Calculated properties

triclinic RaP$_{8}$ (P$\bar{1}$)
functional: r2SCAN
unit cell volume: 418.9 Å³
number of atoms in the cell: 18

orthorhombic Cu$_{2}$CoO$_{3}$ (Pmmn)
functional: r2SCAN
volume of the conventional unit cell: 120.6 Å³
number of atoms in the cell: 12
volume per atom: 10.05 Å³

tetragonal YMgPd$_{6}$ (P4/mmm)
functional: SOGGA
unit cell volume: 125.1 Å³
number of atoms in the cell: 8

monoclinic ordered CsI$_{0.5}$Br$_{1.5}$ (Cm)
functional: CAM-B3LYP
cell volume V (12 atoms): 639.9 Å³
volume per atom: 53.32 Å³

rhombohedral IGZO (R3m)
functional: PET-OMat-S+D3(BJ) (machine-learned potential)
volume of the unit cell (hexagonal axes): 251.0 Å³
number of formula units Z: 3

orthorhombic ordered In$_{0.8}$Ga$_{0.2}$P$_{0.2}$As$_{0.8}$ (Imm2)
functional: PET-OMat-S (machine-learned potential)
volume of the unit cell (20 atoms): 555.4 Å³

Ru4B5 (P63/mmc)
functional: r2SCAN
cell volume V (Z = 2): 173.7 Å³

Ga4TeSe2S (P3m1)
functional: PET-MAD-S 1.6+D3(BJ) (machine-learned potential)
unit cell volume: 199.4 Å³
number of formula units Z: 1